Computed values

## α-AgSbS₂ (#15), substitutional Te on the Sb site
r2SCAN with HSE06 band edges results
(-/+) transition level above the valence band: 1.14 eV
(-/+) transition level below the conduction band: 0.99 eV

## BaGa₂Ge₂O₈ (#14), antisite Ga on the Ge sublattice, 4e (0.06, 0.08, 0.74)
DFT-HSE06 results
remark: further charges may be stable
(-/0) acceptor level above the valence band: 1.41 eV
(-/0) acceptor level below the conduction band: 3.92 eV

## BeZnGe₂As₄ (#121), substitutional C on the As site
r2SCAN with HSE06 band edges results
(-/0) acceptor level above the valence band: 0.02 eV
(-/0) acceptor level below the conduction band: 0.44 eV

## Pd3P2S8 (P-3m1), As on S's site, site 6i at 0.18 0.82 0.19
r2SCAN+rVV10 with HSE06 band edges results
(0/+) donor level above the valence band: 0.65 eV
(0/+) donor level below the conduction band: 1.95 eV
(-/0) acceptor level above the valence band: 1.12 eV
(-/0) acceptor level below the conduction band: 1.48 eV

## Cu₂CdSnTe₄ (#121), substitutional N on the Te site
r2SCAN+rVV10 with HSE06 band edges results
(-/0) acceptor level above the valence band: 0.04 eV
(-/0) acceptor level below the conduction band: 0.67 eV

## amorphous O₇₅W₂₅, O interstitial, site average
DFT-r2SCAN results
remark: the same calculation in HSE06 failed its lab check; a learned potential made the glass
(0/+) donor level above the valence band: 1.27 eV
(-/0) acceptor level above the valence band: 1.72 eV
(2-/-) double acceptor level above the valence band: 0.70 eV
(-/+) transition level above the valence band: 1.50 eV
(2-/0) transition level above the valence band: 1.21 eV
(2-/+) transition level above the valence band: 1.23 eV

## ordered In₀.₅Ga₁.₅O₃ (#2), substitutional Mg on the In site
DFT-HSE06 results
remark: further charges may be stable
(-/0) acceptor level above the valence band: 0.87 eV
(-/0) acceptor level below the conduction band: 2.89 eV

## ZrMo₂O₈ (#12), substitutional Nb on the Zr site
DFT-HSE06 results
(0/+) donor level above the valence band: 3.74 eV
(0/+) donor level below the conduction band: 0.69 eV
(-/0) acceptor level above the valence band: 4.08 eV
(-/0) acceptor level below the conduction band: 0.35 eV

## xenotime TbPO₄, O monovacancy
DFT-HSE06 results
remark: further charges may be stable; 4f levels left out
(0/2+) transition level above the valence band: 2.96 eV
(0/2+) transition level below the conduction band: 4.92 eV
(-/0) acceptor level above the valence band: 6.98 eV
(-/0) acceptor level below the conduction band: 0.90 eV

## monoclinic HfO₂ (#14), N-N pair (Nᵢ–Nᵢ)
DFT-r2SCAN results
remark: the host may rearrange around N_i–N_i(-4); N_i–N_i(-4) may not be converged
(4-/2-) transition level above the valence band: 3.22 eV

## ordered Mg₀.₂₅Cd₀.₇₅S (#215), substitutional Er on the Cd site
DFT-HSE06 results
remark: 4f levels left out
(0/+) donor level above the valence band: 2.65 eV
(0/+) donor level below the conduction band: 0.04 eV

## Ag6Mo10O33 (P-1), F on O's site, site 2i at 0.11 0.67 0.02
DFT-HSE06 results
remark: further charges may be stable
(0/+) donor level above the valence band: 2.64 eV
(0/+) donor level below the conduction band: 0.47 eV

## SrGa₂O₄ (#14), substitutional Si on the Ga site, 4e (0.26, 0.61, 0.93)
DFT-HSE06 results
remark: further charges may be stable
(0/+) donor level above the valence band: 4.53 eV
(0/+) donor level below the conduction band: 0.04 eV

## SrCa2O3 (P-3m1), Li on Ca's site
r2SCAN with HSE06 band edges results
remark: further charges may be stable
(-/0) acceptor level above the valence band: 0.99 eV
(-/0) acceptor level below the conduction band: 4.01 eV

## K₃Ag₃As₂ (#166), substitutional Sr on the Ag site
DFT-HSE06 results
(0/+) donor level above the valence band: 1.43 eV
(0/+) donor level below the conduction band: 0.20 eV

## wollastonite (CaSiO₃) (#2), O interstitial
DFT-HSE06 results
(+/2+) double donor level above the valence band: 0.59 eV
(+/2+) double donor level below the conduction band: 6.07 eV
(0/+) donor level above the valence band: 1.19 eV
(0/+) donor level below the conduction band: 5.47 eV
(2-/0) transition level above the valence band: 3.32 eV
(2-/0) transition level below the conduction band: 3.34 eV